DFT results

Cs3YBr6 (P42/m) was studied in r2SCAN+rVV10, where its cell volume (Z = 2) equals 755.0 Å³. W2Ru3Ni intermetallic (Cm, No. 8) was studied in PET-MAD-S 1.6 (machine-learned potential), where its cell volume V (Z = 2) equals 167.7 Å³. Within r2SCAN, Mg17AgAl11 intermetallic (Cm, No. 8) is found to have a volume of the unit cell (58 atoms) of 1139 Å³ and a volume per atom of 19.63 Å³. Tl2Pt(IO3)6 (R-3, No. 148) was studied in r2SCAN, where its cell volume V (hexagonal axes, Z = 3) equals 1296 Å³. KPbLaSe3 (potassium lead lanthanum selenide) (Cmcm, No. 63) was studied in r2SCAN, where its unit-cell volume (24 atoms) equals 742.3 Å³. Within PBEsol, CaFeO2 (P4/mmm) is found to have a volume of the conventional unit cell of 45.41 Å³ and a number of formula units Z of 1. Within SevenNet-0 (machine-learned potential), WMoIrPt (Pmm2) is found to have a unit cell volume (4 atoms) of 61.57 Å³ and a volume per atom of 15.39 Å³. La2PtAu (R3m) was studied in MS-PBEl, where its cell volume V (hexagonal axes, Z = 3) equals 342.1 Å³. Mg3Zn5Te8 (magnesium zinc telluride) (Cm, No. 8) was studied in PBE, where its volume of the unit cell equals 1004 Å³ and its number of formula units Z equals 2. BiInO4 (bismuth indium oxide) (Cmmm, No. 65) was studied in HSEsol, where its conventional cell volume (Z = 2) equals 154.8 Å³. Within PET-MAD-S 1.6 (machine-learned potential), Zr2Ti4TaMoGe4 (I4mm, No. 107) is found to have a volume of the conventional unit cell (24 atoms) of 405.4 Å³. Within PBEsol, Mn2O3 (R-3) is found to have a volume of the conventional unit cell (hexagonal axes, 30 atoms) of 269.3 Å³. Within BLYP, rock-salt ScS (Fm-3m) is found to have a cell volume V of 150.1 Å³, a number of atoms in the cell of 8 and a volume per atom of 18.77 Å³. AgIn4 intermetallic (I4/mmm, No. 139) was studied in PBEsol, where its unit cell volume equals 232.0 Å³ and its number of formula units Z equals 2. Within HSE06, Cs2Na2ZrSe4 (cesium sodium zirconium selenide) (C222, No. 21) is found to have a cell volume of 696.3 Å³ and a number of atoms in the cell of 18. NaBiO3 (sodium bismuthate(V)) (R-3c, No. 167) was studied in HSE06, where its unit cell volume (hexagonal axes, 60 atoms) equals 877.8 Å³ and its volume per atom equals 14.63 Å³.